r2SCAN meta-GGA gives the D1a TiCu4(100) surface (film thickness 8.7 Å) an electronic DOS in a window of about ±0.2 eV centered on the Fermi energy of 0.601 states/eV per atom.

r2SCAN meta-GGA gives BaRhTaO6 (space group No. 149) a B/G of 2.79, a compressional wave velocity of 4.76 km/s, a speed of sound (transverse waves) of 2.34 km/s, a v_m of 2.63 km/s, a Debye characteristic temperature of 315 K and a minimum lattice thermal conductivity of 0.85 W/mK.

r2SCAN meta-GGA gives Ag9Au2Sb (space group P4/mmm) an average volume per atom of 18 A^3/atom.

GGA-PBEsol gives GePtO4 (space group I41md) a wavenumber of the lowest-lying optical phonon at the Brillouin zone centre (negative if imaginary) of -31.71 1/cm.

r2SCAN+rVV10 gives Ba6TeS5 (space group No. 12) an electric field gradient V_zz at Te of -0.39 ×10²¹ V/m² and a (V_xx − V_yy)/V_zz at the Te site of 0.34.

rev-vdW-DF2 predicts that MnNiSeS (space group No. 115) (superlattice period 4 + 4) has an E_f of -0.5 eV/atom.

r2SCAN meta-GGA gives a dilute B solute on Si's site in BaNi2Si (space group Pmmn) a solution enthalpy at the solid solubility limit of 1.03 eV and a change in volume on solute incorporation of -9.5 Å³ per solute atom.

HSE06 hybrid DFT predicts that PbCO3 (space group Pmmn) (remark: doubtful) has a directional harmonic mean hole mass ⟨1/m_h*⟩⁻¹ of 2.832 mₑ.

r2SCAN meta-GGA gives the (001) surface of Er2TeO6 (space group P42/mnm) a surface formation energy of 1.5 J m⁻².

GGA-PBEsol predicts that B replacing Al in pseudobrookite-type Al2TiO5 (1-in-12 replacement) (remark: doubtful: the cell isn't fully relaxed) has an energy of substitution of 2.9 eV.

r2SCAN with HSE06 band edges gives MoSi2 in contact with Si(100), with Zn segregation (remark: this method failed its lab check) an n-type Schottky barrier height of 0.64 eV and a p-type Schottky barrier height of 0.48 eV.

r2SCAN meta-GGA gives Tm2CdGe2 (space group P4/mbm) a free-carrier plasma frequency of 3.12 eV, a root mean square (RMS) electron velocity on the Fermi surface of 5.53 ×10⁵ m/s, a ρ_0 × λ of 29.4 ×10⁻¹⁶ Ω m², a minimum plasma energy ħω_p of 2.85 eV, a plasma frequency along the direction where it is highest of 3.60 eV and a ρ_0λ along the best axis of 20.5 ×10⁻¹⁶ Ω m².

PBE0 predicts that Sr replacing Hf neighboring Ti replacing Hf in ordered Hf0.5Zr0.5O2 (space group No. 7) (ordered alloy) has a (2−/3−) CTL above the VBM of 4.62 eV and a (3−/4−) CTL above the VBM of 5.73 eV.

HSE06+SOC gives valence-band holes in BaTaSbO6 (space group No. 163) a Seebeck coefficient (1e+18 cm⁻³ doping, 900 K) of 838 uV/K, a Seebeck coefficient (1e+19 cm⁻³ doping, 900 K) of 640 uV/K, a Seebeck coefficient (1e+20 cm⁻³ doping, 900 K) of 442 uV/K and a Seebeck coefficient (1e+21 cm⁻³ doping, 900 K) of 249 uV/K.

r2SCAN meta-GGA predicts that Mg3Pd4Ag (space group No. 166) has an unscreened Drude plasma frequency ħω_p of 6.11 eV, an energy of the lowest plasmon mode of 14.30 eV, a localized surface plasmon resonance quality factor −ε_1/ε_2 at 633 nm of 0.65, a solar absorptance of an opaque sample of 29 %, a luminous transmittance of a 10 nm thick film of 35 % and a width of the hyperbolic region of 0.00 eV.

r2SCAN shifted to the HSE06 gap gives AgCuF4 (space group I4/mcm) a real part of the refractive index at 589 nm with the electric field perpendicular to c of 3.16 and a c-axis refractive index at 589 nm of 3.38.